Computed values

According to band alignment (HSE06, as a correction to r²SCAN+rVV10), the (111) facet of Cs2AgScCl6 (Fm-3m, #225) (remark: about 0.8 eV more on a face of like energy) has a HSE06 driving force for photocatalytic H₂ evolution at pH 7 of 1.90 eV.